Formula & Space group & Functional & Result \\
\hline
cubic SrTiO3 & Pm-3m & MACE-MPA-0 (machine-learned potential) & conventional cell volume 61.32 Å³; number of atoms in the cell 5; volume per atom 12.26 Å³ \\
PbZnTe$_{2}$ & P3m1 & r2SCAN+rVV10 & unit cell volume 379.8 Å³; number of formula units Z 3; volume per atom 31.65 Å³ \\
Sm$_{2}$Pt$_{9}$Al$_{14}$ & I4/mmm & DFT (PBEsol) & unit cell volume 878.0 Å³; number of atoms in the cell 50 \\
HfZrNb2O8 & Pm & MACE-MPA-0 (machine-learned potential) & unit cell volume 136.6 Å³; number of formula units Z 1; volume per atom 11.39 Å³ \\
LaGa$_{2}$Ge$_{2}$ & P-3m1 & optB88-vdW & unit cell volume 117.3 Å³; number of formula units Z 1 \\
CuBi2S4 & C2/m & r2SCAN meta-GGA & unit cell volume 636.7 Å³; number of atoms in the cell 28 \\
Cd$_{2}$HfGeO$_{6}$ & R3 & PET-OMat-S (machine-learned potential) & unit cell volume (hexagonal axes, Z = 3) 355.2 Å³ \\
MgCdZnO$_{3}$ & Imm2 & DFT (PBEsol) & volume of the unit cell (Z = 2) 159.8 Å³ \\
FeBi$_{6}$O$_{12}$ & R-3 & CHGNet 0.3.0 (machine-learned potential) & unit-cell volume (hexagonal axes, 57 atoms) 852.3 Å³; volume per atom 14.95 Å³ \\
hafnium germanate (HfGeO$_{4}$) & C2/m & SevenNet-0+D3(BJ) (machine-learned potential) & conventional cell volume 309.4 Å³; number of formula units Z 4; volume per atom 12.89 Å³ \\
IrMoO$_{5}$ & Amm2 & DFT (PBE) & cell volume V 186.1 Å³; number of formula units Z 2 \\
Ba$_{3}$Bi$_{2}$ & P-3m1 & DFT-LDA & unit cell volume 217.2 Å³; number of formula units Z 1 \\
MnVO$_{3}$ & P-1 & r2SCAN meta-GGA & cell volume 103.7 Å³; number of atoms in the cell 10; volume per atom 10.37 Å³ \\
HfZrAlSi & Amm2 & DFT (PBEsol) & unit-cell volume 144.2 Å³; number of formula units Z 2 \\
CuIn$_{2}$Se$_{4}$ & I-4 & r2SCAN+rVV10 & unit cell volume 360.5 Å³; number of atoms in the cell 14; volume per atom 25.75 Å³ \\
BaPdAlSi2 & I4mm & SevenNet-l3i5 (machine-learned potential) & cell volume V 208.2 Å³; number of formula units Z 2 \\